DFT results

Q: What does r²SCAN give for AuKTe₂ in P4/mbm?
A: The conventional cell volume is 272.9 Å³, the number of atoms in the cell is 8 and the volume per atom is 34.11 Å³.

Task: estimate the SevenNet-l3i5+D3(BJ) (machine-learned potential) result for Y2HfTiO7 in Cm.
Answer: volume of the conventional unit cell (Z = 2) 342.6 Å³

Task: estimate the r²SCAN result for W₂₃NiN₄₈ in C2.
Answer: cell volume V (Z = 2) 2945 Å³

Task: estimate the r²SCAN result for Cs2Te in P63/mmc.
Answer: volume of the unit cell 293.5 Å³ and number of atoms in the cell 6

Q: What does PET-MAD-S 1.6 (machine-learned potential) give for AlIn₂PSb₂ in P3m1?
A: The unit cell volume (Z = 1) is 178.7 Å³.

Task: estimate the N12 result for GaAu in P6̄m2.
Answer: cell volume (2 atoms) 37.95 Å³

Task: estimate the r²SCAN result for RbLiH2 in P4/mmm.
Answer: unit-cell volume (4 atoms) 78.94 Å³

Task: estimate the r²SCAN result for zincblende InP.
Answer: volume of the conventional unit cell 205.3 Å³ and number of formula units Z 4

Q: What does GGA-PBE give for Zn₂TeS in P4̄m2?
A: The cell volume is 98.24 Å³ and the number of formula units Z is 1.

Q: What does r²SCAN give for InAgSe₂ in R3̄m?
A: The cell volume (hexagonal axes) is 270.8 Å³ and the number of atoms in the cell is 12.

Task: estimate the r2SCAN+rVV10 result for TiScNaO₄ in Pmc2₁.
Answer: cell volume (Z = 4) 303.8 Å³

Q: What does HSE06+D3 give for GeSi₁₅C₁₆ in P3m1?
A: The conventional cell volume is 324.8 Å³ and the number of atoms in the cell is 32.